Crystal & Space group & Case & Method & Result \\
\hline
monoclinic AlCa$_{3}$N$_{3}$ & #14 & N vacancy (V$_\text{N}$), Wyckoff position 4e at (0.34, 0.07, 0.68) & r²SCAN with HSE06 band edges & zero phonon line (electron capture at charge +2) 2.34 eV; relaxation energy (electron capture at charge +2) 0.60 eV; mean phonon energy (electron capture at charge +2) 55 meV; lower bound on the Huang Rhys factor (electron capture at charge +2) 11.0; classical barrier to nonradiative capture (electron capture at charge +2) 1.25 eV; emission peak if radiative (electron capture at charge +2) 1.74 eV \\
triclinic C$_{15}$H$_{11}$NO$_{4}$S & #2 & - & r²SCAN+rVV10 & energy above hull 240 meV/atom; cohesive energy 5.23 eV/atom; density 1.63 g/cm³ \\
cubic AuMnNi$_{4}$ & #216 & - & DFT (r2SCAN) & electrons per atom (filled shells, Mn 3d) 5.6; band centre from the Fermi level (filled shells, Mn 3d) -2.83 eV; electrons per atom (filled shells, Ni 3d) 8.9; band centre from the Fermi level (filled shells, Ni 3d) -1.91 eV; electrons per atom (filled shells, Au 5d) 9.7; band centre from the Fermi level (filled shells, Au 5d) -4.96 eV \\
collinsite (Ca$_{2}$Mg(PO$_{4}$)$_{2}$·2H$_{2}$O) & - & H vacancy (V$_\text{H}$), Wyckoff 2i, at 0.08 0.17 0.68 in direct coordinates & hybrid DFT (HSE06) & transition level above valence band (+1/0) 1.17 eV; transition level below conduction band (+1/0) 6.30 eV; transition level above valence band (0/-1) 1.72 eV; transition level below conduction band (0/-1) 5.75 eV \\
hexagonal B$_{3}$Rh$_{7}$ & #186 & - & DFT (r2SCAN) & bulk modulus 258 GPa \\
tetragonal Pt$_{4}$Ti$_{3}$ & #139 & - & WC & density of states within about 0.2 eV of the Fermi level 0.753 states/eV per atom \\
orthorhombic Ca$_{2}$Ni$_{3}$Si$_{5}$ & #72 & - & DFT (r2SCAN) & mean Bader basin volume (Ca) 12.2 Å³; mean Bader basin volume (Ni) 15.1 Å³; mean Bader basin volume (Si) 16.3 Å³ \\
hexagonal Ba$_{5}$Bi$_{3}$ & #193 & (0001) surface plane, terminated by half a layer of Ba over Ba$_{3}$Bi$_{3}$ & r²SCAN+rVV10 & outer atoms move out from slab middle (Ba) -0.10 Å \\